Sr2AlSbSe5 (Cmc21, orthorhombic) by r2SCAN+rVV10 => unit cell volume 965.9 Å³, number of atoms in the cell 36, volume per atom 26.83 Å³
AgTl2AsTe2 (I-4m2, tetragonal) by r2SCAN+SOC => unit cell volume (Z = 2) 402.3 Å³